DFT results

Within rVV10, C3H20N4O10 [No. 42] is found to have an average electron effective mass of 0.62 m₀.